a cubic LaNi2(110)/cubic HfO2(110) junction was studied in r2SCAN+rVV10 (remark: this method failed a lab check: work of separation), where its work of separation equals 1.97 J/m². AlN(10−10) (wurtzite structure) with a TiN(001) overlayer was studied in r2SCAN+rVV10 (remark: this method failed its lab check), where its work of separation equals 1.46 J/m², its work of adhesion (at most twice the metal's surface energy) equals 1.46 J/m² and its contact angle equals 101 degrees. Within r2SCAN+rVV10, a rhombohedral NaErS2(10-14)/cubic SrTiO3(100) junction is found to have a work of separation of 1.77 J/m², a shortest distance across of 2.38 Å and an interface dipole of 0.402 eV. Within r2SCAN+rVV10, a rhombohedral Ni3S2(10-11)/fcc Cu(100) junction, lattice match 3 is found to have a work of separation of 2.05 J/m², a shortest distance across of 2.23 Å and a contact potential of 0.109 eV. Within r2SCAN+rVV10, a cubic Rb2O(111)/hexagonal MoS2(0001) junction is found to have a work of separation of 0.410 J/m², a shortest distance across of 3.30 Å and an interface dipole of -2.90 eV. PtCoO2(01−12) (delafossite structure) with an Al(111) overlayer was studied in r2SCAN+rVV10 (remark: this method failed its lab check), where its work of separation equals 2.70 J/m², its work of adhesion (at most twice the metal's surface energy) equals 2.06 J/m² and its contact angle equals 0 degrees. Within r2SCAN+rVV10, an orthorhombic AlGaN2(100) [wurtzite (11-20)]/cubic LiBr(110) junction is found to have a work of separation of 0.877 J/m², a shortest distance across of 1.91 Å and an interface dipole of 0.513 eV. a monoclinic As2Te3(001)/TiO2(112) (I41/amd) junction was studied in r2SCAN+rVV10, where its work of separation equals 0.24 J/m², its shortest distance across equals 2.89 Å and its interface dipole equals -0.62 eV. a triclinic HfZrO4(110) [baddeleyite (110)]/TiO2(100) (P42/mnm) junction was studied in r2SCAN+rVV10, where its work of separation equals 1.18 J/m², its shortest distance across equals 1.85 Å and its interface dipole equals -1.46 eV. WO3(010) (monoclinic tungsten trioxide structure) with a W(110) overlayer was studied in r2SCAN+rVV10 (remark: this method failed its lab check), where its work of separation equals 1.91 J/m², its work of adhesion (at most twice the metal's surface energy) equals 1.91 J/m² and its contact angle equals 121 degrees. Within r2SCAN+rVV10, Al-terminated Ti2AlC(0001) (211 MAX structure) with a V(110) overlayer is found to have a work of separation of 3.90 J/m², a work of adhesion (at most twice the metal's surface energy) of 3.90 J/m², a contact angle of 70.4 degrees and a spacing of 2.11 Å. a hexagonal LaCu2(10-11)/B1 KF(100) junction was studied in r2SCAN+rVV10 (remark: this method failed a lab check: work of separation), where its work of separation equals 0.366 J/m². Within r2SCAN+rVV10, a hexagonal NbAu2(10-10)/trigonal SrMg2N2(0001) junction (remark: this method failed a lab check: work of separation) is found to have a work of separation of 2.37 J/m². Within r2SCAN+rVV10, a rhombohedral Bi2Se3(0001)/rhombohedral MoS2(0001) junction is found to have a work of separation of 0.26 J/m², a shortest distance across of 3.31 Å and an interface dipole of -0.05 eV. an orthorhombic Si2CN4(100)/cubic PbTe(100) junction, lattice match 2 was studied in r2SCAN+rVV10, where its work of separation equals 0.674 J/m², its shortest distance across equals 2.34 Å and its interface dipole equals 0.494 eV. Within r2SCAN+rVV10, Fm-3m LaTe(100) on Pnma Co2Si(100) is found to have a work of separation of 2.63 J/m², a shortest distance across of 2.10 Å and a contact potential of -1.18 eV. Within r2SCAN+rVV10, a zircon-type YVO4(110)/wurtzite-stannite Cu2CdSiS4(110) junction is found to have a work of separation of 0.576 J/m², a shortest distance across of 2.14 Å and an interface dipole of -0.138 eV. Within r2SCAN+rVV10, a ζ-Fe2N-type V2C(111)/B1 MgO(100) junction (remark: this method failed a lab check: work of separation) is found to have a work of separation of 1.55 J/m². Within r2SCAN+rVV10, a tetragonal Ba2ZnN2(001)/orthorhombic SrZrO3(010) junction is found to have a work of separation of 2.81 J/m², a shortest distance across of 2.20 Å and an interface dipole of -2.83 eV. Within r2SCAN+rVV10, Zr-terminated Zr2SnC(0001) (211 MAX structure) with a CoAl(110) overlayer is found to have a work of separation of 4.26 J/m², a work of adhesion (at most twice the metal's surface energy) of 4.26 J/m², a contact angle of 54 degrees and a spacing of 2.41 Å. Within r2SCAN+rVV10, a tetragonal LaCuOS(001)/orthorhombic Sb2Se3(100) junction, lattice match 2 is found to have a work of separation of 0.737 J/m², a shortest distance across of 2.38 Å and an interface dipole of 0.120 eV. F-43m ZnS(110) on Cc Cu2SnS3(010) was studied in r2SCAN+rVV10, where its work of separation equals 1.31 J/m², its shortest distance across equals 2.29 Å and its interface dipole equals -0.35 eV. Within r2SCAN+rVV10, P63/mmc Ho(10-10) on I4/mcm BaTe2(101) (remark: this method failed a lab check: work of separation) is found to have a work of separation of 2.60 J/m². a hexagonal YSi2(10-10)/CsCl-type TiTc(110) junction was studied in r2SCAN+rVV10, where its work of separation equals 3.66 J/m², its shortest distance across equals 2.29 Å and its contact potential equals -0.03 eV. a hexagonal Ho(0001)/half-Heusler ZrCoBi(110) junction was studied in r2SCAN+rVV10 (remark: this method failed a lab check: work of separation), where its work of separation equals 2.71 J/m². Within r2SCAN+rVV10, a matlockite-type PbBrF(001)/rhombohedral GeTe(11-20) junction is found to have a work of separation of 0.32 J/m², a shortest distance across of 3.42 Å and an interface dipole of 0.05 eV. Within r2SCAN+rVV10, a cubic SrO(100)/cubic CaS(100) junction is found to have a work of separation of 0.454 J/m², a shortest distance across of 2.31 Å and an interface dipole of -0.757 eV. P21/c La2Si2O7(100) on I222 Ag2BaSnSe4(010) was studied in r2SCAN+rVV10, where its work of separation equals 0.43 J/m², its shortest distance across equals 2.63 Å and its interface dipole equals -1.69 eV. P6/mmm YCu5(10-10) on P-31m Ta2N(10-10) was studied in r2SCAN+rVV10, where its work of separation equals 3.40 J/m², its shortest distance across equals 2.04 Å and its contact potential equals 0.09 eV. NiAl(110) on AlN(10−10) (wurtzite structure) was studied in r2SCAN+rVV10 (remark: this method failed its lab check), where its work of separation equals 2.22 J/m², its work of adhesion (at most twice the metal's surface energy) equals 2.22 J/m² and its contact angle equals 84 degrees. VN(110) (rock salt structure) with a Cu(001) overlayer was studied in r2SCAN+rVV10, where its work of separation equals 2.85 J/m², its work of adhesion (at most twice the metal's surface energy) equals 2.85 J/m², its contact angle equals 65.9 degrees and its spacing equals 1.87 Å. P-3m1 Ta2C(0001) on P6/mmm NbAu2(10-10) was studied in r2SCAN+rVV10, where its work of separation equals 5.17 J/m², its shortest distance across equals 2.76 Å and its contact potential equals 0.939 eV.